crystal, space group, functional, remark, p-type doping limit above the VBM [eV], n-type Fermi-level limit below the conduction band edge [eV]
monoclinic Cu(C₄H₄N₂)(SCN), P2₁, r²SCAN+rVV10 with HSE06 band edges, -, -0.04, 1.29
trigonal Ca₂SrP₂, P-3m1, r²SCAN+rVV10 with HSE06 band edges, -, 0.50, -0.51
monoclinic Y₄GeTe₄, C2/m, r²SCAN+rVV10 with HSE06 band edges, -, 0.22, -1.08
LaAs2, P21/c, r²SCAN+rVV10 with HSE06 band edges, -, -0.97, -0.66
CaAl2O4, P21/c, r²SCAN with HSE06 band edges, only lower bounds, 1.59, -0.14
SiSe2, P21/c, r²SCAN+rVV10 with HSE06 band edges, only lower bounds, -0.52, -0.23
rock-salt SrTe, Fm-3m, r²SCAN+rVV10 with HSE06 band edges, -, -0.57, -1.42
monoclinic Y₂C₃N₆, C2/m, r²SCAN with HSE06 band edges, -, 1.19, -0.19